DFT results

Crystal, Method, Remark, Static relative permittivity
amorphous Ta60Pb27Bi13 oxide, r2SCAN, a learned potential made the glass, 21.018
melt-quenched amorphous Sb0.47Se0.33Te0.2, r2SCAN, a learned potential made the glass, 44.133